Computed values

r2SCAN meta-GGA gives amorphous Ti57Si29Ta14 oxide (remark: a learned potential made the glass) a static dielectric constant of 14.981.
r2SCAN meta-GGA gives Rb4Pa3UO12 (Im-3m) a mean electron mass of 16.00 electron masses.
SevenNet-0 (machine-learned potential) gives SrPdNi (Imma) a volume of 19.0 Å³ per atom.
r2SCAN+rVV10 gives a film of H-phase Ti2AlN(0001) on trigonal HfSe2(0001) (remark: this method failed a lab check: work of separation) a work of separation of 1.93 J/m².
r2SCAN+rVV10 gives a film of cubic Ti2C(111) on hexagonal perovskite Ba5Nb4O15(0001) a shortest distance across of 1.93 Å and an interface dipole of 2.41 eV.
r2SCAN with HSE06 band edges predicts that a missing silicon atom in Ge7Si9 (Pm) (site 1a at 0.13 0 0.12, in the growth that favours it most) has a formation energy with Fermi level at valence band top (charge 0) of 3.48 eV, a formation energy with Fermi level at valence band top (charge -1) of 3.53 eV, a formation energy with Fermi level at valence band top (charge -2) of 4.32 eV, a formation energy with Fermi level at valence band top (charge -3) of 5.38 eV and a formation energy with Fermi level at valence band top (charge -4) of 6.96 eV.
r2SCAN meta-GGA predicts that Ca2AuIn3 (Pmm2) has a bulk modulus of 49 GPa.
r2SCAN meta-GGA predicts that Au8AlGe2 (Immm) has a permittivity at 633 nm (ε1) of -14 and a permittivity at 633 nm (ε2) of 22.